DFT results

## filled skutterudite CeFe4P12 [Im-3], compare: mixture
PBEsol against the same mixture results
ΔE vs. competing-phase mixture (PBEsol): -101 meV atom⁻¹

## ZrTa2ReOs2 [P4/mmm], compare: mixture
PBEsol against the same mixture results
ΔE vs. competing-phase mixture (PBEsol): 24 meV atom⁻¹